r2SCAN+rVV10 gives MgTe9 (C2) a calculated density of 5.83 g/cm³, an energy relative to competing phases of 42 meV atom⁻¹ and a cohesive energy of the solid of 2.61 eV/atom.
r2SCAN+rVV10 gives P42/nmc HfO2(001) on Pnna GeAsSe(001) a work of separation of 0.49 J m-2, a minimum distance across the interface d_min of 2.99 Å and an interfacial dipole of 0.78 eV.
r2SCAN+rVV10 gives Nb6TlTe3S5 (P-6) a bulk modulus of 96 GPa.
MACE-MPA-0 (machine-learned potential) gives ScLaRu2Sn2 (P4mm) a lowest ω_opt(Γ) (< 0 if imaginary) of 75.19 cm^-1.
r²SCAN predicts that RuMgSb (Pnma) has a wavelength of the dip in reflectivity of 610 nm and a R_min at the reflectivity dip of 44 %.
r²SCAN gives a (10-10) slab of Zn3Pt (P63/mmc) a surface formation energy of 0.97 J m-2.
HSE predicts that beta-Sn (I41/amd) (-1% biaxial strain in the (110) plane) has a lowest ω_opt(Γ) (< 0 if imaginary) of 46.91 cm^-1.
HSE predicts that VKRb2Cl6 (C2/m) has a computed direct gap E_g^dir of 3.14 eV.
r2SCAN+U predicts that CeSrNaF6 (P3) has a 5d-projected electron count per Ce site in the occupied bands of 0.9, a centroid of the occupied Ce 5d PDOS (E_VBM = 0) of -6.15 eV, a 4f-projected electron count per Ce site in the occupied bands of 1.2, a centroid of the occupied Ce 4f PDOS (E_VBM = 0) of -0.31 eV, a 2p-projected electron count per F site in the occupied bands of 5.6 and a centroid of the occupied F 2p PDOS (E_VBM = 0) of -5.31 eV.
r2SCAN+rVV10 predicts that RhSr2Sb2 (C2/m) has an average Bader volume of Sr of 20.6 Å^3, an average Bader volume of Rh of 25.6 Å^3 and an average Bader volume of Sb of 37.7 Å^3.
r2SCAN+rVV10 gives the tetragonal AgAlSe2(103)/tetragonal AgInSe2(103) interface a work of separation of 1.31 J m-2, a closest atomic contact across the interface of 2.39 Å and an interfacial dipole of 0.51 eV.
r2SCAN+rVV10 gives a (0001) slab of Sn4Pb2Cu5 (P-3m1) a surface formation energy of 0.49 J m-2.
r²SCAN predicts that GaIn2Mg6 (P-62m) has a 4p-projected electron count per Ga site in the occupied bands of 3.7 and an occupied Ga 4p band centre relative to E_F of -2.49 eV.
r²SCAN predicts that Al6Co5Fe (Cmmm) (remark: metallic, and in good metals electrons carry most of the heat) has a B/G ratio of 1.34, a longitudinal elastic wave velocity (v_l) of 7.90 km s⁻¹, a transverse wave speed c_T of 4.83 km s⁻¹, a v_m of 5.33 km s⁻¹, a Debye temperature of 708 K and a κ_ph,min of 1.9 W/(m·K).
r2SCAN with spin–orbit coupling predicts that TiCsAt3 (P63/mmc) has a m_orb(Ti) for M ∥ a of 0.032 μB and a local orbital moment on Ti for spin quantisation along the c axis of 0.011 μB.
r2SCAN+rVV10 gives CoTeSe2 (P21/m) a Co 3d partial density of states at the Fermi level per eV per Co atom of 0.66, a Te 5s partial density of states at the Fermi level per eV per Te atom of 0.021, a Te 5p partial density of states at the Fermi level per eV per Te atom of 0.37 and a Se 4p partial density of states at the Fermi level per eV per Se atom of 0.41.
HSE predicts that ScH2Br (R-3m) has a computed monolayer band gap of 0.98 eV.
r²SCAN predicts that Zn3LiRu2Zr6 (I4mm) has an isotropic aggregate V_S of 2.700 km s⁻¹ and a Debye temperature (elastic) of 343.1 K.
HSE06+BSE gives ZnMg3Ge2O8 (R-3m) (on the lattice of Mg3ZnSi2O8) a refractive index at λ = 589 nm from the Bethe–Salpeter equation of 1.826.
GGA-PBEsol gives Sr5OSe4 (I4/mmm) (at 1 GPa) a lowest ω_opt(Γ) (< 0 if imaginary) of -137.8 cm^-1.
GW (G0W0@r2SCAN) gives SrBa2O3 (Immm) a computed direct gap E_g^dir of 4.14 eV, a spectral weight of the quasiparticle peak at the VBM of 0.76, a quasiparticle renormalization factor Z at the CBM of 0.84, a computed band gap in the presence of spin-orbit coupling of 4.12 eV and a computed E_g^dir (with SOC) of 4.12 eV.
r²SCAN predicts that Tb3PmS6 (P21/m) has a hole eff. mass (2° from [10−1]) of 0.35 mₑ, a m_h* (∥ b) of 1.5 mₑ and a hole eff. mass (4° from [101]) of 2.0 mₑ.
r2SCAN+rVV10 gives the cubic NdSe(100)/tetragonal ZnIn2Se4(100) interface a minimum distance across the interface d_min of 2.93 Å and an interfacial dipole of -2.14 eV.
r²SCAN predicts that the 119Sn nuclear gamma resonance (NGR) spectrum of Sn2In3Ag4 (C2/m) has a δ_IS (Sn, rel. to CaSnO3 or SnO2) of 2.48 mm/s, a Sn Mössbauer ΔE_Q of 0.59 mm/s, a zz component of the Sn electric-field-gradient tensor in its principal axis system of -7.01 ×10²¹ V/m² and a tin electric field gradient (EFG) asymmetry parameter of 0.33.